1. SnAg (space group Cmcm, orthorhombic): DFT-PBEsol volume of the unit cell (8 atoms) 170.7 Å³